Simulation summary

Formula  Method  Result
hexagonal WC(11-20) on top of cubic GaN(110), coincidence cell 2  r2SCAN+rVV10  shortest nearest-neighbour distance across the interface 1.36 Å; interface dipole 0.359 eV
bcc Na(110) on top of perovskite YCrO3(100)  r2SCAN+rVV10  shortest nearest-neighbour distance across the interface 2.24 Å; interface dipole -1.13 eV
monoclinic CuAl(11-2) on top of tetragonal ZrO2(100), coincidence cell 2  r2SCAN+rVV10  shortest nearest-neighbour distance across the interface 1.81 Å; interface dipole 2.25 eV
fcc Au(111) on top of wurtzite-stannite Cu2MgSiSe4(010)  r2SCAN+rVV10  shortest nearest-neighbour distance across the interface 2.59 Å; interface dipole 0.578 eV
rutile IrO2(100) on top of tetragonal BaSrTi2O6(100) [perovskite (110)]  r2SCAN+rVV10  shortest nearest-neighbour distance across the interface 1.97 Å; interface dipole 1.68 eV
orthorhombic TiSi(210) on top of tetragonal SnO2(100)  r2SCAN+rVV10  shortest nearest-neighbour distance across the interface 1.69 Å; interface dipole -1.58 eV
rhombohedral Ti5Al2C3(0001) on top of cubic MgRh2O4(111)  r2SCAN+rVV10  shortest nearest-neighbour distance across the interface 1.94 Å; interface dipole 2.54 eV
CsCl-type SmRh(110) on top of cubic GeTe(110)  r2SCAN+rVV10  shortest nearest-neighbour distance across the interface 2.46 Å; interface dipole -1.19 eV
δ-Ni2Si(101) on top of hexagonal Mg3BN3(10-12)  r2SCAN+rVV10  shortest nearest-neighbour distance across the interface 1.77 Å
tetragonal FePd(101) on top of tetragonal Ag4SiO4(110)  r2SCAN+rVV10  shortest nearest-neighbour distance across the interface 2.05 Å; interface dipole 0.75 eV
fcc Al(100) on top of tetragonal TeO2(100)  r2SCAN+rVV10  shortest nearest-neighbour distance across the interface 1.71 Å; interface dipole 0.43 eV
delafossite PtCoO2(0001) on top of orthorhombic antiperovskite Sr3SiO(010)  r2SCAN+rVV10  shortest nearest-neighbour distance across the interface 2.02 Å; interface dipole 2.98 eV
cubic NiMnSb(111) on top of cubic BaF2(111)  r2SCAN+rVV10  shortest nearest-neighbour distance across the interface 2.11 Å; interface dipole 1.37 eV
orthorhombic RuB2(110) on top of orthorhombic SrBi2Ta2O9(110)  r2SCAN+rVV10  shortest nearest-neighbour distance across the interface 1.39 Å; interface dipole 1.46 eV
fcc Al(111) on top of scheelite CaWO4(101)  r2SCAN+rVV10  shortest nearest-neighbour distance across the interface 1.91 Å; interface dipole 1.73 eV
tetragonal FePt(001) on top of spinel ZnCr2O4(100)  r2SCAN+rVV10  shortest nearest-neighbour distance across the interface 1.89 Å; interface dipole -0.93 eV
P213 CoSi(100) on P-62m CaAgAs(10-10)  r2SCAN+rVV10  shortest nearest-neighbour distance across the interface 2.40 Å; interface dipole 0.82 eV
tetragonal TiAl3(101) on top of trigonal CaMg2N2(0001)  r2SCAN+rVV10  shortest nearest-neighbour distance across the interface 1.90 Å; interface dipole 2.06 eV
P-4m2 HgCdTe2(001) [zincblende (100)] on F-43m InSb(100)  r2SCAN+rVV10  smallest atom-to-atom distance between the two slabs 2.76 Å
P21/c Pt5Se4(001) on Fm-3m Li2Te(110)  r2SCAN+rVV10  shortest nearest-neighbour distance across the interface 2.60 Å; interface dipole 0.858 eV
cubic ZrN(100) on top of ferroelectric orthorhombic ZrO2(100)  r2SCAN+rVV10  shortest nearest-neighbour distance across the interface 2.09 Å; interface dipole -1.87 eV
cubic TaN(100) on top of rhombohedral CdCN2(11-20)  r2SCAN+rVV10  shortest nearest-neighbour distance across the interface 2.12 Å; interface dipole -0.52 eV
bcc Na(110) on top of monoclinic YTaO4(001)  r2SCAN+rVV10  shortest nearest-neighbour distance across the interface 2.25 Å; interface dipole -0.417 eV
P213 PtAl(111) on R-3m Al4C3(0001)  r2SCAN+rVV10  shortest nearest-neighbour distance across the interface 2.08 Å; interface dipole 1.02 eV
D03 Fe3Si(110) on top of perovskite GdScO3(100)  r2SCAN+rVV10  shortest nearest-neighbour distance across the interface 2.05 Å; interface dipole 1.62 eV
hexagonal NbAu2(10-11) on top of cubic CaO(100)  r2SCAN+rVV10  shortest nearest-neighbour distance across the interface 2.00 Å; interface dipole 2.80 eV
α-Pt2Si(100) on top of tetragonal CdSnAs2(100)  r2SCAN+rVV10  shortest nearest-neighbour distance across the interface 2.43 Å; interface dipole 0.74 eV
Im-3m Nb(110) on P-4m2 AlGaAs2(100) [zincblende (110)]  r2SCAN+rVV10  shortest nearest-neighbour distance across the interface 2.50 Å; interface dipole 0.353 eV